Computed values

Hf2TiN3 (I4/mmm) / r2SCAN, harmonic / r2SCAN first phonon gap ω_top/ω_bottom (no gap = 1): 1.6 / r2SCAN-calculated energy of zero-point motion: 63.2 meV atom⁻¹ / DFT (r2SCAN) vibrational entropy at T = 298 K: 122.4 J/(mol K)
Rh2Sn3Pb (Fmm2), pressurized to 12 GPa / PBEsol+DMFT / electronic specific heat coefficient: 5.340 mJ/(mol K²)
ScYN2 (P-3m1) / r²SCAN / softest optical mode frequency at q = 0 (negative if unstable): 90.81 cm-1 / mean linear expansion coefficient α at 300 K: 8.593 ppm/°C / mode-averaged Grüneisen parameter at T = 300 K: 1.891 / Cp at 300 K: 81.20 J/(mol K) / standard entropy at 298.15 K: 77.64 J/(mol K)
La2Pd3GaSn4 (P-4m2) / r²SCAN / formation energy relative to the convex hull: 26 meV atom⁻¹ / E_coh: 4.39 eV per atom / electronic density of states at the Fermi level N(EF): 0.38 per eV per atom / bare linear specific-heat coefficient γb: 8.9 mJ/(mol K²) / mass density: 8.26 g/cm^3 / E_form (SOC): -0.786 eV per atom
CaRh2GaSi (I4mm), pressurized to 15 GPa / PBEsol+DMFT / electronic specific heat coefficient: 4.420 mJ/(mol K²)
La3TeS2 (P-3m1) / r2SCAN+rVV10 / formation energy relative to the convex hull: 18 meV atom⁻¹ / E_coh: 5.80 eV per atom / electronic density of states at the Fermi level N(EF): 0.54 per eV per atom / bare linear specific-heat coefficient γb: 7.68 mJ/(mol K²) / mass density: 6.04 g/cm^3 / E_form (SOC): -2.239 eV per atom
FeGaB (P-6m2) / PET-OMat, harmonic, on a structure that the potential relaxed and DFT didn't / MLIP ratio of the top to the bottom of the first phonon gap (1 if gapless): 1.1 / EZP (ML potential): 61.5 meV atom⁻¹ / vibrational entropy at 298 K from a machine-learning potential: 71.1 J/(mol K)
Ti3MnPd4 (P4/mmm), (001) biaxial strain, ε = -2.4% / PBEsol+DMFT / electronic specific heat coefficient: 14.144 mJ/(mol K²)